DFT results

* Mn2FeGaN in P4/mmm: r²SCAN (remark: another spin order may be lower) net moment 9.06 μB/formula unit